Task: estimate the DFT (r2SCAN) result for trigonal Fe₈TaZrHf₂ (P3m1).
Answer: EFG V_zz (Zr) 0.80 ×10²¹ V/m², η_Q(Zr) 0.00, Zr NQCC (absolute value) 3.40 MHz, Zr NQR frequency ν_NQR (highest line) 1.02 MHz, EFG V_zz (Ta) -1.75 ×10²¹ V/m² and η_Q(Ta) 0.00

Q: What does DFT (r2SCAN) give for tetragonal InCo₆Ni (P4/mmm)?
A: The net magnetic moment μ is 1.4 μ_B/atom.